DFT results

LiSSeV [P6<sub>3</sub>mc] by DFT (r2SCAN) => average volume per atom 16.4 Å³ per atom
NbRhSn half-Heusler by DFT (r2SCAN) => average phonon frequency of the Nb atoms 185 1/cm, average phonon frequency of the Rh atoms 182 1/cm, average phonon frequency of the Sn atoms 154 1/cm
Ca<sub>2</sub>Cl<sub>8</sub>GePb [P2/m] by hybrid DFT (HSE06) => calculated min. direct gap 4.14 eV, calculated band gap including spin-orbit coupling 3.76 eV, calculated direct band gap with SOC 3.76 eV
BaTe<sub>2</sub> [C2/m] by r2SCAN+rVV10 => bulk elastic modulus 25 GPa
Cl<sub>4</sub>CuGaP<sub>2</sub> [Ccce] by hybrid DFT (HSE06) => calculated bandgap 4.19 eV
RbTlSiSeS2 [C2/m] by r2SCAN+rVV10 => main component V<sub>zz</sub> of the EFG tensor at Rb 2.39 ×10²¹ V/m², EFG asymmetry parameter η at the Rb site 0.16, magnitude of e²qQ/h at the Rb site 7.73 MHz, frequency of the uppermost Rb NQR line 3.88 MHz, main component V<sub>zz</sub> of the EFG tensor at Tl -7.94 ×10²¹ V/m², EFG asymmetry parameter η at the Tl site 0.46
Ca<sub>2</sub>Cl<sub>8</sub>PbSn [P2/m] by r2SCAN + spin-orbit coupling => valence-band spin-splitting energy 0.00 meV, linear-in-k valence-band spin-splitting parameter 0.00 eV Å, conduction-electron spin splitting 0.00 meV, spin-splitting coefficient α<sub>CB</sub> 0.00 eV Å
Sr3CaHf4O12 [Pm], Al on Hf's site, site 2c at 0.99 0.25 0.47 by r2SCAN with HSE06 band edges => (0/-) level relative to the valence band maximum 1.18 eV, (0/-) level's depth below the conduction band minimum 4.72 eV